{"formula": "cubic Laves phase Al2La", "sg": "Fd-3m", "experiment": "density = 4.74 g/cm³ (X-ray density)", "xc": "PBE", "density [g/cm³]": 4.74, "energy above competing phases [meV/atom]": -61, "cohesive energy [eV/atom]": 4.19, "states at Fermi level [per eV per atom]": 0.69}
{"formula": "CuRh3Sr2P4", "sg": "P-4m2", "xc": "r2SCAN", "density [g/cm³]": 6.07, "energy above competing phases [meV/atom]": 80, "cohesive energy [eV/atom]": 4.66, "states at Fermi level [per eV per atom]": 0.60}
{"formula": "OsTiSi", "sg": "P-62m", "xc": "r2SCAN", "density [g/cm³]": 10.59, "cohesive energy [eV/atom]": 6.59, "states at Fermi level [per eV per atom]": 0.596}
{"formula": "Na2CuBe3P3", "sg": "R3m", "xc": "PBEsol", "density [g/cm³]": 2.70}
{"formula": "beta-LaSc3B4O12", "sg": "R32", "experiment": "LaSc3B4O12 (phase not stated): density = 3.8 g/cm³ (single crystal)", "xc": "r2SCAN", "density [g/cm³]": 3.80, "energy above competing phases [meV/atom]": -6, "cohesive energy [eV/atom]": 7.04}
{"formula": "Fe3CdS4", "sg": "P-43m", "xc": "r2SCAN", "density [g/cm³]": 4.09, "energy above competing phases [meV/atom]": 75, "cohesive energy [eV/atom]": 3.90}
{"formula": "Sr2YInTe4", "sg": "C2/m", "xc": "r2SCAN", "density [g/cm³]": 5.20, "energy above competing phases [meV/atom]": 54, "cohesive energy [eV/atom]": 3.96}
{"formula": "AcBr3", "sg": "P63/m", "experiment": "density = 5.85 g/cm³ (printed as specific gravity)", "xc": "r2SCAN+rVV10", "density [g/cm³]": 5.82, "energy above competing phases [meV/atom]": -432, "cohesive energy [eV/atom]": 4.46}
{"formula": "LuMoO4(IO3)", "sg": "P3", "xc": "r2SCAN+D4", "density [g/cm³]": 5.55}
{"formula": "Be2PtPd", "sg": "I4/mmm", "xc": "r2SCAN", "density [g/cm³]": 11.81, "cohesive energy [eV/atom]": 5.04, "states at Fermi level [per eV per atom]": 0.243}
{"formula": "CsBaCl3", "sg": "Cmcm", "xc": "r2SCAN+rVV10", "density [g/cm³]": 3.42, "cohesive energy [eV/atom]": 4.07}
{"formula": "SnAu2K2S4", "sg": "P-1", "experiment": "density = 4.941 g/cm³ (triclinic, X-ray density from lattice parameters)", "xc": "r2SCAN+rVV10", "density [g/cm³]": 5.02, "energy above competing phases [meV/atom]": -14, "cohesive energy [eV/atom]": 3.59}
{"formula": "PdFeTl2Cl6", "sg": "I4/mmm", "xc": "r2SCAN+U+rVV10", "density [g/cm³]": 5.29, "energy above competing phases [meV/atom]": 66}
{"formula": "La6CoBi2", "sg": "P4/mnc", "xc": "r2SCAN", "density [g/cm³]": 7.64, "cohesive energy [eV/atom]": 4.21, "states at Fermi level [per eV per atom]": 0.71}
{"formula": "Zr2Se3S", "sg": "P-3m1", "xc": "r2SCAN+rVV10", "density [g/cm³]": 5.00, "energy above competing phases [meV/atom]": 3, "cohesive energy [eV/atom]": 5.48}
{"formula": "GaY2I2", "sg": "P-3m1", "xc": "r2SCAN+rVV10", "density [g/cm³]": 5.23, "energy above competing phases [meV/atom]": 35, "cohesive energy [eV/atom]": 4.12, "states at Fermi level [per eV per atom]": 0.35}
{"formula": "Sn4OsLi", "sg": "I4/mcm", "xc": "r2SCAN", "density [g/cm³]": 8.98, "energy above competing phases [meV/atom]": -10, "cohesive energy [eV/atom]": 3.91, "states at Fermi level [per eV per atom]": 0.39}
{"formula": "Pt2OsFe2Mn", "sg": "P4/mmm", "xc": "PBE", "density [g/cm³]": 14.99, "energy above competing phases [meV/atom]": 61, "cohesive energy [eV/atom]": 5.71, "states at Fermi level [per eV per atom]": 0.68}
{"formula": "V2O2BrCl", "sg": "R3", "xc": "PBE", "density [g/cm³]": 3.60, "energy above competing phases [meV/atom]": 151, "cohesive energy [eV/atom]": 4.91}
{"formula": "CaZn2", "sg": "I41/amd", "xc": "r2SCAN", "density [g/cm³]": 4.27, "energy above competing phases [meV/atom]": 50, "cohesive energy [eV/atom]": 1.95, "states at Fermi level [per eV per atom]": 0.59}
{"formula": "Li2Hg3S4", "sg": "P-1", "xc": "r2SCAN+rVV10", "density [g/cm³]": 6.38, "energy above competing phases [meV/atom]": 25, "cohesive energy [eV/atom]": 2.61}
{"formula": "Be2Cu3H", "sg": "I-4m2", "xc": "r2SCAN", "density [g/cm³]": 6.45, "cohesive energy [eV/atom]": 3.58, "states at Fermi level [per eV per atom]": 0.164}
{"formula": "CoBiTe", "sg": "P213", "xc": "r2SCAN", "density [g/cm³]": 10.11, "energy above competing phases [meV/atom]": 151, "cohesive energy [eV/atom]": 3.09}
{"formula": "PbMg3Se4", "sg": "P-43m", "xc": "PBEsol", "density [g/cm³]": 4.256, "mean distance to the nearest neighbour [Å]": 2.632, "lattice constant a [Å]": 6.149, "mean distance from the Pb site to its 4 nearest neighbours [Å]": 2.895}
{"formula": "AlPd2Lu", "sg": "Fm-3m", "xc": "r2SCAN", "density [g/cm³]": 10.06, "energy above competing phases [meV/atom]": 44, "cohesive energy [eV/atom]": 4.95, "states at Fermi level [per eV per atom]": 0.44}
{"formula": "Ga5W2", "sg": "P4/mbm", "xc": "r2SCAN+rVV10", "density [g/cm³]": 10.77, "energy above competing phases [meV/atom]": 96, "cohesive energy [eV/atom]": 4.53, "states at Fermi level [per eV per atom]": 0.39}
{"formula": "Li5Si", "sg": "P6/mmm", "xc": "HSE06", "density [g/cm³]": 1.13}
{"formula": "ilmenite-type MnNiO3", "sg": "R-3", "xc": "PBE", "density [g/cm³]": 5.68, "energy above competing phases [meV/atom]": -5, "cohesive energy [eV/atom]": 4.95}
{"formula": "Ti2CsCl7", "sg": "P21/m", "xc": "r2SCAN", "density [g/cm³]": 2.86, "energy above competing phases [meV/atom]": -15, "cohesive energy [eV/atom]": 3.96}
{"formula": "BiEuBa2O6", "sg": "Fm-3m", "xc": "r2SCAN+rVV10", "density [g/cm³]": 7.50, "energy above competing phases [meV/atom]": 15, "cohesive energy [eV/atom]": 5.19}
{"formula": "half-Heusler SnIrTa", "xc": "r2SCAN+rVV10", "density [g/cm³]": 13.85, "energy above competing phases [meV/atom]": -166, "cohesive energy [eV/atom]": 7.01}
{"formula": "ZrBr", "sg": "P4/nmm", "xc": "r2SCAN+rVV10", "density [g/cm³]": 5.91, "energy above competing phases [meV/atom]": 287, "cohesive energy [eV/atom]": 4.63}